{"formula": "Zn₅AgLa₂", "sg": "Cmcm", "xc": "DFT-r2SCAN", "resistivity × MFP, worst axis [×10⁻¹⁶ Ω m²]": 34.1}
{"formula": "SnGe₂SiSe₈", "sg": "P4̄", "xc": "DFT-PBEsol", "long-wavelength index of refraction (isotropic average)": 2.797}
{"formula": "Ir₁₂Ru₃Co", "sg": "P4/mmm", "xc": "DFT-r2SCAN", "Co spin moment magnitude (with SOC) [μ_B]": 2.02}
{"formula": "Y₃La", "sg": "P6̄m2", "xc": "SevenNet-l3i5 (machine-learned potential)", "softest optical mode frequency at q = 0 (negative if unstable) [cm^-1]": 35.94}
{"formula": "CrNaP₂S₆", "sg": "P2₁/c", "xc": "DFT-r2SCAN", "stiffness coefficient c11 [GPa]": 13.8, "stiffness coefficient c12 [GPa]": 3.2, "stiffness coefficient c13 [GPa]": 11.7, "stiffness coefficient c22 [GPa]": 82.3, "stiffness coefficient c23 [GPa]": 18.3, "stiffness coefficient c33 [GPa]": 45.5}
{"formula": "Sr2GeO4", "sg": "Fddd", "case": "holes", "xc": "r2SCAN + spin-orbit coupling", "maximum power factor divided by relaxation time at 300 K [×10¹⁰ W/(m K² s)]": 17, "maximum power factor divided by relaxation time at 600 K [×10¹⁰ W/(m K² s)]": 20, "maximum power factor divided by relaxation time at 900 K [×10¹⁰ W/(m K² s)]": 21}
{"formula": "ZnAuSrSi₂", "sg": "I4̄m2", "xc": "DFT-r2SCAN", "G-modulus [GPa]": 51.0, "elastic modulus [GPa]": 128, "Poisson's ratio": 0.25, "ρ [g/cm^3]": 7.00, "bulk modulus [GPa]": 85.2, "universal elastic anisotropy (A_U)": 0.18}
{"formula": "Be₈Re₃W", "sg": "P3m1", "xc": "DFT-r2SCAN", "tungsten 5d occupation number per atom": 4.8, "band center ε_5d − E_F of occupied W states [eV]": -3.41, "rhenium 5d occupation number per atom": 5.8, "band center ε_5d − E_F of occupied Re states [eV]": -3.63}
{"formula": "Ca2MgAu7", "sg": "P-4m2", "xc": "DFT-r2SCAN", "absorptive part of the interband relative permittivity at 3 eV": 7.1, "absorptive part of the interband relative permittivity at 5 eV": 5.2}
{"formula": "UK₂GeO₆", "sg": "P4₂/m", "xc": "DFT-r2SCAN", "convex hull distance ΔE_hull [meV per atom]": 0.0, "cohesive energy per atom [eV atom⁻¹]": 5.39, "ρ [g/cm^3]": 4.96, "ΔH_f (incl. SOC) [eV atom⁻¹]": -2.594}
{"formula": "SnMg₆O₈", "sg": "Fm3̄m", "case": "Co substituting for Sn", "xc": "r2SCAN with HSE06 band edges", "remark": "The perfect crystal gains by a distortion that a defect or a carrier set off in another calculation, so it is probably unstable at 0 K, and these numbers are for the undistorted form; Its formation energy is below zero at every Fermi level, so either the crystal takes up this defect in bulk, or a competing phase that would limit it isn't listed", "(+1/0) donor level above the valence band [eV]": 0.96, "(+1/0) donor level below the conduction band [eV]": 4.61, "(0/-1) acceptor level above the valence band [eV]": 2.56, "(0/-1) acceptor level below the conduction band [eV]": 3.01, "(-1/-2) double acceptor level above the valence band [eV]": 5.27, "(-1/-2) double acceptor level below the conduction band [eV]": 0.30}
{"formula": "Co₈MnHf₃", "sg": "R3m", "xc": "DFT-r2SCAN", "ρ [g/cm^3]": 11.1}
{"formula": "Na₄PuO₄(OH)₃·2H₂O", "sg": "P1̄", "xc": "r2SCAN+U", "plutonium 6d occupation number per atom": 1.7, "mean energy of the filled plutonium 6d states measured from the valence band edge [eV]": -3.12, "plutonium 5f occupation number per atom": 4.8, "mean energy of the filled plutonium 5f states measured from the valence band edge [eV]": -1.56, "oxygen 2p occupation number per atom": 4.8, "mean energy of the filled oxygen 2p states measured from the valence band edge [eV]": -2.15}
{"formula": "IrPt₃Te₈", "sg": "C2/m", "xc": "r2SCAN+rVV10", "unscreened Drude plasma frequency ħω_p [eV]": 3.60, "lowest bare plasma energy over all polarisations [eV]": 2.90, "energy of the lowest-lying plasmon [eV]": 19.24, "total solar absorptance of an opaque surface [%]": 43, "T_lum (film thickness 10 nm) [%]": 18, "hyperbolic spectral bandwidth Δ(ħω) [eV]": 0.00}
{"formula": "PtBa₄O₆", "sg": "R3̄c", "xc": "DFT-r2SCAN", "barium 5p occupation number per atom": 5.8, "mean energy of the filled barium 5p states measured from the valence band edge [eV]": -11.63, "platinum 5d occupation number per atom": 7.7, "mean energy of the filled platinum 5d states measured from the valence band edge [eV]": -3.66, "oxygen 2p occupation number per atom": 5.2, "mean energy of the filled oxygen 2p states measured from the valence band edge [eV]": -2.35}
{"formula": "nickel arsenate (Ni₃(AsO₄)₂)", "sg": "P1̄", "case": "T = 600 K", "xc": "r2SCAN+U", "phononic part of the thermal conductivity [W/m-K]": 2.5, "isotope-pure lattice thermal conductivity (LTC) [W/m-K]": 2.6, "lattice thermal conductivity at a grain size of 100 nm [W/m-K]": 2.3, "lattice heat diffusivity [mm²/s]": 0.73, "heat capacity at constant volume (C_v) [MJ/(m³ K)]": 3.51, "heat-capacity-weighted anharmonic phonon linewidth as a percentage of frequency": 5.3}